First-principles data

Bi2Ir2O7(100)/Ag2BaSnSe4(001) was studied in r2SCAN+rVV10, where its shortest nearest-neighbor distance across the interface equals 2.24 Å and its dipole potential step across the interface equals -0.428 eV. Ti5Al2C3(0001)/AgAlS2(110) was studied in r2SCAN+rVV10, where its shortest nearest-neighbor distance across the interface equals 2.39 Å and its dipole potential step across the interface equals 0.33 eV. Within r2SCAN+rVV10, ZnGa2O4(100)/Cu2ZnSiTe4(001) is found to have a shortest nearest-neighbor distance across the interface of 1.89 Å and a dipole potential step across the interface of 1.13 eV. Within r2SCAN+rVV10, I4/mcm Nb5Ge3(110) on F-43m ZnTe(110) is found to have a shortest nearest-neighbor distance across the interface of 2.53 Å and a dipole potential step across the interface of -0.30 eV. Mo2C(101)/BaNiF6(11-20) was studied in r2SCAN+rVV10, where its shortest nearest-neighbor distance across the interface equals 1.96 Å and its dipole potential step across the interface equals -3.07 eV. Within r2SCAN+rVV10, TiN(100)/BaCu2O2(001) is found to have a shortest nearest-neighbor distance across the interface of 1.85 Å and a dipole potential step across the interface of 0.954 eV. Within r2SCAN+rVV10, Au(100)/NaBr(100) is found to have a shortest nearest-neighbor distance across the interface of 3.24 Å and a dipole potential step across the interface of 0.961 eV. Nb3Pt(110)/Rb2ZnCl4(010) was studied in r2SCAN+rVV10, where its shortest nearest-neighbor distance across the interface equals 2.48 Å and its dipole potential step across the interface equals 0.197 eV. Within r2SCAN+rVV10, Pnnm FeP2(101) on Fdd2 Au2O3(110) is found to have a shortest nearest-neighbor distance across the interface of 1.53 Å and a dipole potential step across the interface of -1.03 eV. Y2C(10-14)/CaF2(110) was studied in r2SCAN+rVV10, where its shortest nearest-neighbor distance across the interface equals 2.37 Å and its dipole potential step across the interface equals 1.92 eV. Within r2SCAN+rVV10, Pmmn Cu3Al(021) on P-6m2 InSe(0001) is found to have a shortest nearest-neighbor distance across the interface of 2.56 Å and a dipole potential step across the interface of 0.26 eV. Within r2SCAN+rVV10, WC(10-10)/SrCN2(01-12) is found to have a shortest nearest-neighbor distance across the interface of 1.50 Å and a dipole potential step across the interface of 2.65 eV.